| Compound | Functional | Electron barrier from the lower sheet into the upper [eV] |
|---|---|---|
| PtSeTe/WSSe vdW heterojunction | r²SCAN+rVV10 with HSE06 band edges | -0.391 |
| MgBr2/GeSe vdW heterojunction | r²SCAN+rVV10 with HSE06 band edges | 0.994 |
| CaI2/MoTeSe vdW heterojunction | r²SCAN+rVV10 with HSE06 band edges | 1.73 |
| InOBr/GaGeTe vdW heterojunction | r²SCAN+rVV10 with HSE06 band edges | -0.511 |